Boltzmann equation in r²SCAN predicts that NaAgZn4Sc2O8 (R-3m) (temperature: 300) has an average lattice thermal conductivity at 300 K from the Boltzmann transport equation with r2SCAN of 12.19 W/m·K, a smallest principal value of the lattice thermal conductivity tensor at 300 K from the Boltzmann transport equation with r²SCAN of 3.76 W/m·K, a highest-to-lowest directional ratio of lattice thermal conductivity κ<sub>l</sub> at 300 K obtained by solving the BTE with r2SCAN force constants of 4.37, a r2SCAN BTE mode-averaged phonon linewidth normalized by frequency at 300 K of 1.61 % and a proportion of κ<sub>L</sub> due to wave-like phonon tunnelling at 300 K (Boltzmann equation, r2SCAN) of 2.41 %.